DFT results

Crystal  Space group  Method  Calculated minimum direct energy gap less the fundamental gap with the dielectric-dependent range-separated hybrid DD-RSH-CAM [eV]
Rb₂SbBrCl₄  P1  DD-RSH-CAM with spin-orbit coupling  0.27
AgGaSiTe₄  I-4  DD-RSH-CAM with spin-orbit coupling  0.40
NaCaGaN2  P2/m  DD-RSH-CAM with spin-orbit coupling  0.11
K₂Hg₅Se₆  P1  DD-RSH-CAM with spin-orbit coupling  0.00
BaCuSF  P4/nmm  DD-RSH-CAM with spin-orbit coupling  0.00
PbBrCl₃  P-1  DD-RSH-CAM with spin-orbit coupling  0.11
AgBiSCl₂  Cmcm  DD-RSH-CAM with spin-orbit coupling  0.00
Tl₂CdSnSe₄  I-42m  DD-RSH-CAM with spin-orbit coupling  0.00